Task: estimate the HSE06 result for LuIrSi3 (space group I4mm).
Answer: cell volume V (10 atoms) 166.1 Å³

Task: estimate the r²SCAN result for InThO (space group P4/nmm).
Answer: unit cell volume (6 atoms) 131.8 Å³ and volume per atom 21.96 Å³

Q: What does HSE06 give for CdBeO2 (space group Pna21)?
A: The volume of the conventional unit cell is 167.8 Å³ and the number of atoms in the cell is 16.

Task: estimate the r2SCAN+rVV10 result for Nb₁₂Re₅S₂ (space group I4/mmm).
Answer: conventional cell volume (38 atoms) 631.6 Å³

Task: estimate the r²SCAN result for Pb5As3O9Cl (space group P63/m).
Answer: unit cell volume 661.0 Å³ and number of atoms in the cell 36

Task: estimate the vdW-DF2 result for Sc₅PdGe₄ (space group P4/mmm).
Answer: unit cell volume 201.9 Å³ and number of formula units Z 1

Q: What does r²SCAN give for Ba2Mn5Ge4 (space group C2/m)?
A: The unit cell volume is 497.6 Å³ and the number of atoms in the cell is 22.

Task: estimate the r²SCAN result for Sc3CoGe2 (space group Pnma).
Answer: unit-cell volume (Z = 4) 440.2 Å³

Task: estimate the r2SCAN+U result for MnMo₂Cl₆ (space group P4₂/mmc).
Answer: unit cell volume (Z = 2) 451.1 Å³ and volume per atom 25.06 Å³

Q: What does OFR2 give for ScHf₂As (space group Cmcm)?
A: The volume of the conventional unit cell is 321.2 Å³, the number of formula units Z is 4 and the volume per atom is 20.08 Å³.

Q: What does r2SCAN+rVV10 give for SrAl₂S₄ (strontium thioaluminate) (space group I-4)?
A: The cell volume (14 atoms) is 333.3 Å³ and the volume per atom is 23.81 Å³.

Q: What does r²SCAN give for Pb₆In₁₀S₂₁ (space group C2/m)?
A: The volume of the conventional unit cell (Z = 2) is 1699 Å³.

Task: estimate the r2SCAN+SOC result for MgAg₄Zn₂Ga (space group P4/mmm).
Answer: conventional cell volume (8 atoms) 130.2 Å³ and volume per atom 16.28 Å³

Task: estimate the PBEsol result for Zn₂SSe (space group P3m1).
Answer: unit cell volume 249.6 Å³ and number of formula units Z 3

Task: estimate the r2SCAN+U result for InTiIrO₅ (space group Cc).
Answer: conventional cell volume (32 atoms) 368.3 Å³ and volume per atom 11.51 Å³

Task: estimate the r2SCAN+rVV10 result for C₁₆H₁₆N₄O (space group P-1).
Answer: volume of the conventional unit cell (74 atoms) 646.8 Å³

Q: What does r²SCAN give for HfV2C2 (space group Immm)?
A: The unit-cell volume is 120.2 Å³ and the number of atoms in the cell is 10.

Task: estimate the r²SCAN result for ZrNiIn (space group P-62c).
Answer: unit cell volume (18 atoms) 317.9 Å³

Q: What does r2SCAN+rVV10 give for CdZn₃S₄ (space group P-43m)?
A: The unit cell volume (8 atoms) is 165.3 Å³ and the volume per atom is 20.66 Å³.

Task: estimate the PET-OMAD-S (machine-learned potential) result for BaAuZn (space group Cmcm).
Answer: conventional cell volume 324.2 Å³ and number of formula units Z 4

Q: What does r²SCAN give for YbNi₂Zn₃ (space group P6/mmm)?
A: The conventional cell volume is 90.18 Å³ and the number of atoms in the cell is 6.

Task: estimate the PBE result for orthorhombic barium metaplumbate.
Answer: unit cell volume 328.5 Å³ and number of atoms in the cell 20

Q: What does PET-OMAD-S (machine-learned potential) give for WSe₃ (tungsten triselenide) (space group P4/ncc) (remark: doubtful: it relaxed to a cell whose proportions differ from the given one's by over 8%)?
A: The unit cell volume (16 atoms) is 445.0 Å³.

Task: estimate the r²SCAN result for NbAs (niobium arsenide) (space group I4₁md).
Answer: unit-cell volume (Z = 4) 140.7 Å³

Task: estimate the r2SCAN+rVV10 result for MgZrSnO₄ (space group Pnma).
Answer: cell volume V 360.9 Å³ and number of formula units Z 4

Task: estimate the PBEsol result for HfRhGe (space group P-62m).
Answer: cell volume V 144.1 Å³ and number of formula units Z 3

Task: estimate the r2SCAN+rVV10 result for AcSb (space group Fm-3m).
Answer: unit cell volume 310.6 Å³ and number of formula units Z 4

Task: estimate the r²SCAN result for RbReF₅ (space group C2/m).
Answer: unit-cell volume (14 atoms) 222.6 Å³

Task: estimate the PBEsol result for CaY₂SbN (space group P4/mmm).
Answer: cell volume V (5 atoms) 106.7 Å³

Q: What does r²SCAN give for Ga₂Hf₅N₃ (space group R-3m)?
A: The cell volume (hexagonal axes, 30 atoms) is 438.0 Å³ and the volume per atom is 14.60 Å³.

Task: estimate the r²SCAN result for LaHo2Ni2 (space group C2/m).
Answer: unit-cell volume 460.6 Å³ and number of atoms in the cell 20

Q: What does optPBE-vdW give for Ga₂Al₃P₅ (space group Cm)?
A: The unit cell volume is 420.4 Å³ and the number of formula units Z is 2.